At the r²SCAN level, CrNi2Ir (Pmma) shows a computed band-gap energy of 0.00 eV.
According to GGA-PBEsol, tetragonal intermetallic Hf<sub>4</sub>ZrRh (P4/mmm, #123) has a computed band-gap energy of 0.00 eV.